Calculated properties

When K2HgGeTe4 in #121 is calculated with r2SCAN+rVV10, the CBM effective mass is 0.28 m_0. When ScNi5Ge2 in #71 is calculated with r²SCAN, the average Bader volume per Sc atom is 11.2 Å^3, the average Bader volume per Ni atom is 12.8 Å^3 and the average Bader volume per Ge atom is 14.9 Å^3. We ran r²SCAN on Sc5ZrCo4 in P4/mmm and found that its largest sphere-integrated spin magnetisation is 1.23 μB. We ran r2SCAN+rVV10 on Ca2Sc3Sb4 in P21/c and found that its density of states at the Fermi level is 0.45 per eV per atom. We ran r²SCAN on HfRuPtZn in #216 and found that its imaginary part of the interband dielectric function at 0.5 eV is 56, its imaginary part of the interband dielectric function at 0.75 eV is 53, its imaginary part of the interband dielectric function at 1 eV is 43, its imaginary part of the interband dielectric function at 1.25 eV is 39, its imaginary part of the interband dielectric function at 1.5 eV is 31 and its imaginary part of the interband dielectric function at 2 eV is 14. We ran r²SCAN on YZr2Rh in Immm and found that its reflectance (λ = 450 nm) is 53 %, its reflectance (λ = 550 nm) is 57 %, its reflectance (λ = 633 nm) is 59 % and its reflectance (λ = 650 nm) is 59 %. We ran r²SCAN on YNiCuGa2 in #119 and found that its spectral width of the indefinite-permittivity range is 0.00 eV and its mean imaginary dielectric constant ε₂ due to interband transitions at wavelengths of 800 to 2500 nm is 26. When LuCoC2 in #38 is calculated with r²SCAN, the plasma energy ħω_p along a is 3.2 eV, the ωp (E ∥ b) is 2.1 eV and the plasma energy along the c axis is 2.4 eV.